Simulation summary

CuIn [P63/mmc] by TM => volume of the unit cell (Z = 2) 72.49 Å³
ScGaAl2N4 [P-42m] by DFT-PBEsol => volume of the unit cell (8 atoms) 92.87 Å³, volume per atom 11.61 Å³
AlH3 [R-3c] by DFT-r2SCAN => volume of the unit cell (hexagonal axes) 198.5 Å³, number of atoms in the cell 24, volume per atom 8.270 Å³
BaN6 [P21/m] by PET-OMat-S (machine-learned potential) => volume of the unit cell 237.4 Å³, number of atoms in the cell 14, volume per atom 16.96 Å³
Mg2Ge2AsP3 [C2] by DFT-r2SCAN => volume of the unit cell (16 atoms) 361.8 Å³
rock-salt CaTe [Fm-3m] by DFT-PBEsol => volume of the unit cell (Z = 4) 249.1 Å³
As3Ga2In [C2221] by GFN1-xTB (tight binding) => volume of the unit cell (24 atoms) 580.3 Å³, volume per atom 24.18 Å³
brunogeierite (Fe2GeO4) by DFT-r2SCAN => volume of the unit cell 589.1 Å³, number of formula units Z 8
Ba2Sn [Pnma] by r²SCAN+rVV10 => volume of the unit cell (Z = 4) 518.8 Å³
Te-I by PBE+D3(BJ) => volume of the unit cell 95.23 Å³, number of atoms in the cell 3
hexagonal Na3Bi [P63/mmc] by DFT-r2SCAN => volume of the unit cell 245.8 Å³, number of atoms in the cell 8
cubic perovskite NaO3Ta by DFT-HSE06 => volume of the unit cell (5 atoms) 61.17 Å³, volume per atom 12.23 Å³